We ran r2SCAN meta-GGA on gold antimonide (Au4Sb) (space group I4/m) and found that its imaginary part of the interband dielectric function at 3 eV is 10 and its imaginary part of the interband dielectric function at 5 eV is 5.8.
We ran r2SCAN+rVV10 on Y3TeSe2 (space group P-3m1) and found that its imaginary part of the interband dielectric function at 0.5 eV is 80, its imaginary part of the interband dielectric function at 0.75 eV is 29, its imaginary part of the interband dielectric function at 1 eV is 11, its imaginary part of the interband dielectric function at 1.25 eV is 6.7, its imaginary part of the interband dielectric function at 1.5 eV is 4.5 and its imaginary part of the interband dielectric function at 2 eV is 3.0.
When Sr3Ir4In4 intermetallic (space group I-43m) is calculated with r2SCAN meta-GGA, the imaginary part of the interband dielectric function at 3 eV is 10 and the imaginary part of the interband dielectric function at 5 eV is 5.4.
When ScPd12Bi3 intermetallic (space group P4/mmm) is calculated with r2SCAN meta-GGA, the imaginary part of the interband dielectric function at 3 eV is 14 and the imaginary part of the interband dielectric function at 5 eV is 7.3.
When Y2AgGa2 intermetallic (space group C2/m) is calculated with r2SCAN meta-GGA, the imaginary part of the interband dielectric function at 3 eV is 8.9 and the imaginary part of the interband dielectric function at 5 eV is 9.1.
We ran r2SCAN meta-GGA on MoMn2 intermetallic (space group Fd-3m) and found that its imaginary part of the interband dielectric function at 3 eV is 25 and its imaginary part of the interband dielectric function at 5 eV is 11.
We ran r2SCAN meta-GGA on Cu3Ag intermetallic (space group R-3m) and found that its imaginary part of the interband dielectric function at 0.5 eV is 14, its imaginary part of the interband dielectric function at 0.75 eV is 3.8, its imaginary part of the interband dielectric function at 1 eV is 1.6, its imaginary part of the interband dielectric function at 1.25 eV is 0.81, its imaginary part of the interband dielectric function at 1.5 eV is 0.69 and its imaginary part of the interband dielectric function at 2 eV is 5.8.
When Cr1 F1 Sb2 (space group I4/mmm) is calculated with r2SCAN meta-GGA, the imaginary part of the interband dielectric function at 0.5 eV is 41, the imaginary part of the interband dielectric function at 0.75 eV is 46, the imaginary part of the interband dielectric function at 1 eV is 49, the imaginary part of the interband dielectric function at 1.25 eV is 27, the imaginary part of the interband dielectric function at 1.5 eV is 24 and the imaginary part of the interband dielectric function at 2 eV is 25.
When LaMg4Ag2 intermetallic (space group Cmmm) is calculated with r2SCAN meta-GGA, the imaginary part of the interband dielectric function at 3 eV is 9.1 and the imaginary part of the interband dielectric function at 5 eV is 2.5.
We ran r2SCAN meta-GGA on lanthanum nickel palladium germanide (LaNiPdGe2) (space group I-4m2) and found that its imaginary part of the interband dielectric function at 3 eV is 9.5 and its imaginary part of the interband dielectric function at 5 eV is 11.
When tantalum ruthenium sulfide (TaRuS4) (space group Amm2) is calculated with r2SCAN+rVV10, the imaginary part of the interband dielectric function at 3 eV is 7.3 and the imaginary part of the interband dielectric function at 5 eV is 9.2.
When BaLaPd2 intermetallic (space group P2_1/m) is calculated with r2SCAN meta-GGA, the imaginary part of the interband dielectric function at 3 eV is 12 and the imaginary part of the interband dielectric function at 5 eV is 5.6.
We ran r2SCAN meta-GGA on Sc2RhPtGa4 intermetallic (space group Amm2) and found that its imaginary part of the interband dielectric function at 3 eV is 12 and its imaginary part of the interband dielectric function at 5 eV is 9.0.
When strontium calcium copper germanide (SrCaCu2Ge2) (space group P-3m1) is calculated with r2SCAN meta-GGA, the imaginary part of the interband dielectric function at 0.5 eV is 11, the imaginary part of the interband dielectric function at 0.75 eV is 3.8, the imaginary part of the interband dielectric function at 1 eV is 15, the imaginary part of the interband dielectric function at 1.25 eV is 22, the imaginary part of the interband dielectric function at 1.5 eV is 18 and the imaginary part of the interband dielectric function at 2 eV is 15.
We ran r2SCAN meta-GGA on Ru6Ga5Sb (space group Immm) and found that its imaginary part of the interband dielectric function at 0.5 eV is 29, its imaginary part of the interband dielectric function at 0.75 eV is 8.7, its imaginary part of the interband dielectric function at 1 eV is 4.6, its imaginary part of the interband dielectric function at 1.25 eV is 2.9, its imaginary part of the interband dielectric function at 1.5 eV is 3.1 and its imaginary part of the interband dielectric function at 2 eV is 8.5.
When HfRhAl intermetallic (space group Pnma) is calculated with r2SCAN meta-GGA, the imaginary part of the interband dielectric function at 3 eV is 17 and the imaginary part of the interband dielectric function at 5 eV is 9.2.
We ran r2SCAN meta-GGA on MoRhPt6 intermetallic (space group C2/m) and found that its imaginary part of the interband dielectric function at 0.5 eV is 166, its imaginary part of the interband dielectric function at 0.75 eV is 133, its imaginary part of the interband dielectric function at 1 eV is 122, its imaginary part of the interband dielectric function at 1.25 eV is 89, its imaginary part of the interband dielectric function at 1.5 eV is 61 and its imaginary part of the interband dielectric function at 2 eV is 37.
We ran r2SCAN meta-GGA on titanium tungsten arsenide (TiWAs4) (space group Cm) and found that its imaginary part of the interband dielectric function at 3 eV is 20 and its imaginary part of the interband dielectric function at 5 eV is 16.
We ran r2SCAN meta-GGA on LaYbZn2 (space group Fm-3m) and found that its imaginary part of the interband dielectric function at 0.5 eV is 82, its imaginary part of the interband dielectric function at 0.75 eV is 40, its imaginary part of the interband dielectric function at 1 eV is 38, its imaginary part of the interband dielectric function at 1.25 eV is 24, its imaginary part of the interband dielectric function at 1.5 eV is 19 and its imaginary part of the interband dielectric function at 2 eV is 19.
When Ag4AuTe5 (space group I4/m) is calculated with r2SCAN+rVV10, the imaginary part of the interband dielectric function at 0.5 eV is 124, the imaginary part of the interband dielectric function at 0.75 eV is 59, the imaginary part of the interband dielectric function at 1 eV is 27, the imaginary part of the interband dielectric function at 1.25 eV is 13, the imaginary part of the interband dielectric function at 1.5 eV is 6.6 and the imaginary part of the interband dielectric function at 2 eV is 3.0.
When Ti3SbN (space group C2/m) is calculated with r2SCAN meta-GGA, the imaginary part of the interband dielectric function at 0.5 eV is 57, the imaginary part of the interband dielectric function at 0.75 eV is 40, the imaginary part of the interband dielectric function at 1 eV is 34, the imaginary part of the interband dielectric function at 1.25 eV is 32, the imaginary part of the interband dielectric function at 1.5 eV is 30 and the imaginary part of the interband dielectric function at 2 eV is 23.
When As2 La4 P1 Sb1 (space group P2/m) is calculated with r2SCAN+rVV10, the imaginary part of the interband dielectric function at 3 eV is 9.4 and the imaginary part of the interband dielectric function at 5 eV is 7.8.
We ran r2SCAN meta-GGA on HfZrPt intermetallic (space group Fmmm) and found that its imaginary part of the interband dielectric function at 3 eV is 13 and its imaginary part of the interband dielectric function at 5 eV is 10.
When Sc2RhPt (space group P4/mmm) is calculated with r2SCAN meta-GGA, the imaginary part of the interband dielectric function at 0.5 eV is 58, the imaginary part of the interband dielectric function at 0.75 eV is 34, the imaginary part of the interband dielectric function at 1 eV is 16, the imaginary part of the interband dielectric function at 1.25 eV is 9.4, the imaginary part of the interband dielectric function at 1.5 eV is 8.6 and the imaginary part of the interband dielectric function at 2 eV is 7.3.
When C1 Ca1 P1 Ru2 (space group Cmcm) is calculated with r2SCAN meta-GGA, the imaginary part of the interband dielectric function at 0.5 eV is 38, the imaginary part of the interband dielectric function at 0.75 eV is 32, the imaginary part of the interband dielectric function at 1 eV is 28, the imaginary part of the interband dielectric function at 1.25 eV is 21, the imaginary part of the interband dielectric function at 1.5 eV is 16 and the imaginary part of the interband dielectric function at 2 eV is 14.
We ran r2SCAN meta-GGA on strontium nickel palladium antimonide (Sr2NiPd3Sb4) (space group P-4m2) and found that its imaginary part of the interband dielectric function at 0.5 eV is 90, its imaginary part of the interband dielectric function at 0.75 eV is 36, its imaginary part of the interband dielectric function at 1 eV is 32, its imaginary part of the interband dielectric function at 1.25 eV is 16, its imaginary part of the interband dielectric function at 1.5 eV is 11 and its imaginary part of the interband dielectric function at 2 eV is 7.1.
We ran r2SCAN meta-GGA on scandium silver carbide (Sc3AgC) (space group R-3c) and found that its imaginary part of the interband dielectric function at 0.5 eV is 33, its imaginary part of the interband dielectric function at 0.75 eV is 22, its imaginary part of the interband dielectric function at 1 eV is 15, its imaginary part of the interband dielectric function at 1.25 eV is 13, its imaginary part of the interband dielectric function at 1.5 eV is 12 and its imaginary part of the interband dielectric function at 2 eV is 14.
When F1 La6 P5 (space group C2/m) is calculated with r2SCAN+rVV10, the imaginary part of the interband dielectric function at 0.5 eV is 10, the imaginary part of the interband dielectric function at 0.75 eV is 3.5, the imaginary part of the interband dielectric function at 1 eV is 1.6, the imaginary part of the interband dielectric function at 1.25 eV is 0.95, the imaginary part of the interband dielectric function at 1.5 eV is 0.85 and the imaginary part of the interband dielectric function at 2 eV is 5.0.
When strontium calcium indium nitride (Sr2Ca2In2N) (space group I4_1/amd) is calculated with r2SCAN meta-GGA, the imaginary part of the interband dielectric function at 0.5 eV is 2.3, the imaginary part of the interband dielectric function at 0.75 eV is 5.4, the imaginary part of the interband dielectric function at 1 eV is 7.5, the imaginary part of the interband dielectric function at 1.25 eV is 12, the imaginary part of the interband dielectric function at 1.5 eV is 18 and the imaginary part of the interband dielectric function at 2 eV is 15.
When calcium yttrium scandium selenide (CaYSc2Se4) (space group P2/m) is calculated with r2SCAN meta-GGA, the imaginary part of the interband dielectric function at 0.5 eV is 38, the imaginary part of the interband dielectric function at 0.75 eV is 13, the imaginary part of the interband dielectric function at 1 eV is 5.1, the imaginary part of the interband dielectric function at 1.25 eV is 3.6, the imaginary part of the interband dielectric function at 1.5 eV is 2.8 and the imaginary part of the interband dielectric function at 2 eV is 2.0.
When Pt6Cu5Au intermetallic (space group Immm) is calculated with r2SCAN meta-GGA, the imaginary part of the interband dielectric function at 0.5 eV is 77, the imaginary part of the interband dielectric function at 0.75 eV is 48, the imaginary part of the interband dielectric function at 1 eV is 35, the imaginary part of the interband dielectric function at 1.25 eV is 31, the imaginary part of the interband dielectric function at 1.5 eV is 25 and the imaginary part of the interband dielectric function at 2 eV is 17.
When Ca3InN (space group Pm-3m) is calculated with r2SCAN meta-GGA, the imaginary part of the interband dielectric function at 0.5 eV is 22, the imaginary part of the interband dielectric function at 0.75 eV is 8.7, the imaginary part of the interband dielectric function at 1 eV is 5.8, the imaginary part of the interband dielectric function at 1.25 eV is 4.8, the imaginary part of the interband dielectric function at 1.5 eV is 5.6 and the imaginary part of the interband dielectric function at 2 eV is 6.2.